First-principles data

According to DFT (r2SCAN), KEuMnH6 in F-43m has a d_NN(Mn–H) of 1.65 angstrom, a d_NN(Eu–H) of 2.68 angstrom and a d_NN(K–H) of 2.68 angstrom.